DFT results

Crystal, Symmetry, Functional, Result, measured
Tl₂P₂S₆, Immm, r2SCAN meta-GGA, shear modulus of elasticity 9.2 GPa; Young's modulus 23.0 GPa; Poisson's ratio 0.26; theoretical density 4.30 g/cm3; bulk modulus B 15.2 GPa; A^U 0.66, -
YCrMoO₆, P-31c, r²SCAN+U, shear modulus of elasticity 71.8 GPa; Young's modulus 188 GPa; Poisson's ratio 0.31; theoretical density 5.08 g/cm3; bulk modulus B 159 GPa; A^U 0.48, -
C₆H₈AgBrN₂, P2₁/c, r²SCAN+rVV10, shear modulus of elasticity 5.4 GPa; Young's modulus 14.5 GPa; Poisson's ratio 0.35; theoretical density 2.55 g/cm3; bulk modulus B 15.2 GPa; A^U 1.6, -
green phase BaHo₂CuO₅, -, r2SCAN meta-GGA, shear modulus of elasticity 74.7 GPa; Young's modulus 190 GPa; Poisson's ratio 0.27; theoretical density 8.37 g/cm3; bulk modulus B 137 GPa; A^U 0.36, -
Hf₂MoIn, P4/mmm, r2SCAN meta-GGA, shear modulus of elasticity 60.7 GPa; Young's modulus 158 GPa; Poisson's ratio 0.30; theoretical density 11.8 g/cm3; bulk modulus B 131 GPa; A^U 0.21, -
Ca₂Pt₃AlSi₄, P-4m2, r2SCAN meta-GGA, shear modulus of elasticity 44.2 GPa; Young's modulus 119 GPa; Poisson's ratio 0.34; theoretical density 7.65 g/cm3; bulk modulus B 125 GPa; A^U 0.27, -
V₆SnAs, Pm-3, r2SCAN meta-GGA, shear modulus of elasticity 90.2 GPa; Young's modulus 233 GPa; Poisson's ratio 0.29; theoretical density 7.39 g/cm3; bulk modulus B 189 GPa; A^U 0.40, -
YBiCr₂O₆, R3, r²SCAN+U, shear modulus of elasticity 84.7 GPa; Young's modulus 215 GPa; Poisson's ratio 0.27; theoretical density 7.19 g/cm3; bulk modulus B 146 GPa; A^U 0.48, -
RhPd₄, R-3m, r2SCAN meta-GGA, shear modulus of elasticity 71.5 GPa; Young's modulus 190 GPa; Poisson's ratio 0.33; theoretical density 11.9 g/cm3; bulk modulus B 190 GPa; A^U 1.1, -
CrGeSe₃, R-3, r²SCAN+rVV10, shear modulus of elasticity 22.7 GPa; Young's modulus 56.8 GPa; Poisson's ratio 0.25; theoretical density 5.34 g/cm3; bulk modulus B 29.8 GPa; A^U 4.9, -
SrZn2GaGe, I4mm, r2SCAN meta-GGA, shear modulus of elasticity 47.0 GPa; Young's modulus 113 GPa; Poisson's ratio 0.20; theoretical density 5.98 g/cm3; bulk modulus B 63.1 GPa; A^U 0.10, -
CdSO₄, F-43m, r2SCAN meta-GGA, shear modulus of elasticity 3 GPa; Young's modulus 9 GPa, -
Cu2Al2TeS3, C2, r2SCAN meta-GGA, shear modulus of elasticity 35 GPa; Young's modulus 90 GPa, -
CuAl₄BSe₈, F-43m, r2SCAN meta-GGA, shear modulus of elasticity 32 GPa; Young's modulus 85 GPa, -
La2IrCuC, P4/mmm, r2SCAN meta-GGA, shear modulus of elasticity 43.6 GPa; Young's modulus 114 GPa; Poisson's ratio 0.31; theoretical density 8.29 g/cm3; bulk modulus B 96.0 GPa; A^U 3.5, -
InGaSeS₂, Cmc2₁, r²SCAN+rVV10, shear modulus of elasticity 21.3 GPa; Young's modulus 53.9 GPa; Poisson's ratio 0.27; theoretical density 4.66 g/cm3; bulk modulus B 32.5 GPa; A^U 2.2, -
Ti3CrAl2N2, P63/mmc, r2SCAN meta-GGA, shear modulus of elasticity 126 GPa; Young's modulus 296 GPa, -
CaMg₂Co₉, R-3m, r2SCAN meta-GGA, shear modulus of elasticity 49.7 GPa; Young's modulus 131 GPa; Poisson's ratio 0.32; theoretical density 6.32 g/cm3; bulk modulus B 117 GPa; A^U 0.72, -
Na₄Cr₃UO₁₄, P-1, r²SCAN+rVV10, shear modulus of elasticity 15 GPa; Young's modulus 39 GPa, -
MgV₄O₁₀, P-1, r²SCAN+U, shear modulus of elasticity 25.3 GPa; Young's modulus 65.3 GPa; Poisson's ratio 0.29; theoretical density 3.09 g/cm3; bulk modulus B 30.2 GPa; A^U 6.7, -
enargite Cu₃AsS₄, -, r²SCAN+rVV10, shear modulus of elasticity 37 GPa; Young's modulus 97 GPa, "Cu3AsS4 (phase not stated): shear modulus = 47.5 GPa (298 K, ultrasound), Young's modulus = 132 GPa (298 K)"
LiCa2SiN3, P21/c, r2SCAN meta-GGA, shear modulus of elasticity 45.2 GPa; Young's modulus 114 GPa; Poisson's ratio 0.26; theoretical density 2.96 g/cm3; bulk modulus B 67.1 GPa; A^U 1.7, -
NASICON Nb₂(PO₄)₃, -, r²SCAN+rVV10, shear modulus of elasticity 38 GPa; Young's modulus 97 GPa, -
C₁₂H₈CoN₂O₆, C2/c, r²SCAN+rVV10, shear modulus of elasticity 10.7 GPa; Young's modulus 28.1 GPa; Poisson's ratio 0.32; theoretical density 1.97 g/cm3; bulk modulus B 21.7 GPa; A^U 2.7, -
InGaAl₂N₄, P-4m2, r2SCAN meta-GGA, shear modulus of elasticity 100 GPa; Young's modulus 254 GPa, -
CuVO3, Im-3, r2SCAN meta-GGA, shear modulus of elasticity 110 GPa; Young's modulus 287 GPa; Poisson's ratio 0.30; theoretical density 5.74 g/cm3; bulk modulus B 242 GPa; A^U 0.25, -
Ca2ThTe4, Cmmm, r2SCAN meta-GGA, shear modulus of elasticity 18 GPa; Young's modulus 44 GPa, -
Ca₂YPt₃, Cmmm, r2SCAN meta-GGA, shear modulus of elasticity 35.9 GPa; Young's modulus 94.3 GPa; Poisson's ratio 0.31; theoretical density 9.95 g/cm3; bulk modulus B 84.8 GPa; A^U 0.01, -
Ti4Ge2CN, P-3m1, r2SCAN meta-GGA, shear modulus of elasticity 110 GPa; Young's modulus 274 GPa; Poisson's ratio 0.24; theoretical density 5.79 g/cm3; bulk modulus B 175 GPa; A^U 0.14, -
Ba2Au3InGe4, P-4m2, r2SCAN meta-GGA, shear modulus of elasticity 28.1 GPa; Young's modulus 74.4 GPa; Poisson's ratio 0.32; theoretical density 9.03 g/cm3; bulk modulus B 69.9 GPa; A^U 0.04, -
Ba2Zn6Si3, P-62m, r2SCAN meta-GGA, shear modulus of elasticity 35.1 GPa; Young's modulus 87.7 GPa; Poisson's ratio 0.25; theoretical density 5.46 g/cm3; bulk modulus B 58.1 GPa; A^U 0.32, -
C12H12Br2CdN2O2, P-1, r²SCAN+rVV10, shear modulus of elasticity 11.3 GPa; Young's modulus 28.9 GPa; Poisson's ratio 0.28; theoretical density 2.59 g/cm3; bulk modulus B 19.6 GPa; A^U 2.9, -